indium monoarsenide (InAs), As-on-In antisite defect (As_In), under the most favorable growth conditions for the defect
functional: r2SCAN+rVV10 with HSE06 band edges
remark: further charges may be stable
formation energy with Fermi level at valence band top (charge +2): 0.69 eV
formation energy with Fermi level at valence band top (charge +1): 0.84 eV

K4Ru2OCl10 (space group I4/mmm), K vacancy, site 4c at 0 0.5 0, in equilibrium with the phases into which the crystal would decompose
functional: r2SCAN+rVV10 with HSE06 band edges
formation energy with Fermi level at valence band top (charge +1): 2.43 eV
formation energy with Fermi level at valence band top (charge -1): 2.50 eV

AlVO4 (space group C2/m), Cl on O's site, site 4i at 0.14 0 0.01, in the growth that favours it most
functional: r2SCAN with HSE06 band edges
remark: further charges may be stable
formation energy with Fermi level at valence band top (charge +1): -0.59 eV
formation energy with Fermi level at valence band top (charge 0): 1.97 eV

B-tantalum(V) oxide, interstitial Co atom (Co_i), under the most favorable growth conditions for the defect
functional: r2SCAN with HSE06 band edges
remark: further charges may be stable
formation energy with Fermi level at valence band top (charge +4): -8.54 eV
formation energy with Fermi level at valence band top (charge +3): -7.66 eV
formation energy with Fermi level at valence band top (charge +2): -5.47 eV
formation energy with Fermi level at valence band top (charge +1): -2.28 eV